compound  symmetry  case  functional  E_vac − E_VBM [eV]
RhSbO4  I41md, No. 109  (101)-oriented surface, half a layer of Sb termination above O, from the bulk band edges  r2SCAN meta-GGA  5.3
yttrium orthoaluminate (YAlO3)  Cmcm, No. 63  (100)-oriented surface, 2 O termination above Y, from the bulk band edges  r2SCAN meta-GGA  5.9
Bi2NiGaO6  R3  (0001) surface, ending in Ni over 3 O, from the bulk band edges  HSE06 hybrid DFT  5.0
Ag2HgGeTe4  I-42m, No. 121  (001)-oriented surface  r²SCAN+rVV10  5.1